According to r2SCAN, SmMn6Ge6 (P6/mmm) has a volume of the conventional unit cell of 192.0 Å³ and a number of atoms in the cell of 13.
At the r2SCAN level, NbCoNiAl (F-43m) shows a volume of the unit cell (Z = 4) of 211.8 Å³.